Simulation summary

crystal	symmetry	method	result
Ta5Nb	P-3m1	PBEsol+DMFT	γ 19.062 mJ/(mol K²)
Ba8RhAu3	C222	DFT (r2SCAN)	ΔE_hull 0.0 meV per atom; E_coh 3.17 eV atom⁻¹; electronic density of states at the Fermi level N(EF) 0.55 per eV per atom; bare Sommerfeld coefficient 15.5 mJ/(mol K²); ρ 5.16 g/cm^3; formation energy with SOC -0.495 eV atom⁻¹
ZnMn₂O₄ (zinc manganite)	I4₁/amd	r²SCAN, quasi-harmonic to first order, at constant pressure, with the electrons' part, if any	heat capacity at constant pressure at room temperature (r2SCAN) 135.1 J/(mol K)
Au₆InY₂	C2/m	DFT (r2SCAN)	ΔE_hull 61 meV per atom; E_coh 4.12 eV atom⁻¹; electronic density of states at the Fermi level N(EF) 0.34 per eV per atom; bare Sommerfeld coefficient 7.29 mJ/(mol K²); ρ 13.36 g/cm^3; formation energy with SOC -0.656 eV atom⁻¹
Ba5Sb3	P63/mcm	r²SCAN+rVV10	vibrational entropy at 50 K 100.0 J/(mol K); vibrational entropy at 100 K 210.4 J/(mol K); vibrational entropy at 200 K 340.8 J/(mol K); vibrational entropy at 298 K 419.2 J/(mol K); vibrational entropy at 600 K 557.6 J/(mol K); vibrational entropy at 1000 K 659.2 J/(mol K)
Ca₂Co₃Ga₉	C2/c	DFT (r2SCAN)	ΔE_hull 35 meV per atom; E_coh 3.47 eV atom⁻¹; electronic density of states at the Fermi level N(EF) 0.38 per eV per atom; bare Sommerfeld coefficient 12.5 mJ/(mol K²); ρ 6.70 g/cm^3
Ag₃Ca₂Sn₂	C2/m	DFT (r2SCAN)	ΔE_hull 84 meV per atom; E_coh 3.16 eV atom⁻¹; electronic density of states at the Fermi level N(EF) 0.25 per eV per atom; bare Sommerfeld coefficient 4.06 mJ/(mol K²); ρ 6.34 g/cm^3; formation energy with SOC -0.401 eV atom⁻¹
AlAu₄ScZn₂	R3̄m	DFT (r2SCAN)	ΔE_hull 74 meV per atom; E_coh 3.48 eV atom⁻¹; electronic density of states at the Fermi level N(EF) 0.34 per eV per atom; bare Sommerfeld coefficient 6.40 mJ/(mol K²); ρ 12.28 g/cm^3; formation energy with SOC -0.467 eV atom⁻¹